HSE06 gives K<sub>3</sub>TlTe<sub>2</sub>O<sub>6</sub> in P-3 a calculated least direct gap of 4.12 eV. r2SCAN predicts that NiCe<sub>2</sub>O<sub>2</sub>Se<sub>2</sub> in P-4m2 has a reflectance (450 nm) of 19 %, a reflectance (550 nm) of 20 %, a reflectance (633 nm) of 27 % and a reflectance (650 nm) of 29 %. r2SCAN predicts that Pt<sub>6</sub>Ni<sub>5</sub>Ta in Cmmm has a resistivity times mean free path along worst axis of 13.0 ×10⁻¹⁶ Ω m² and a spin polarisation of current of 25 %. r2SCAN predicts that Au<sub>8</sub>Ag<sub>3</sub>Sr<sub>3</sub> in Immm has a states at the Fermi level per eV per atom of its element (Sr 4d) of 0.31, a states at the Fermi level per eV per atom of its element (Ag 4d) of 0.038 and a states at the Fermi level per eV per atom of its element (Au 5d) of 0.050. r2SCAN+rVV10 gives HgReO4Cl in C2/m a calculated band gap of 3.4 eV. PBEsol predicts that V<sub>2</sub>Ti<sub>2</sub>N<sub>3</sub> in C2/m has a lowest optical phonon at the zone centre (negative if imaginary) of 213.2 cm⁻¹, an electron-phonon coupling constant λ of 0.438 and an electrons' mean free path at 300 K of 4.050 nm. r2SCAN gives Mg<sub>2</sub>TlKF<sub>6</sub> in P4/mmm a gap slope with pressure of -9.3 meV/GPa, a calculated gap slope with log volume of 0.74 eV, a calculated least direct gap slope with log volume of 0.71 eV and a hydrostatic bulk modulus of 79.0 GPa. PBEsol gives GaYLa<sub>2</sub> in P4/mmm a lowest optical phonon at the zone centre (negative if imaginary) of -36.88 cm⁻¹.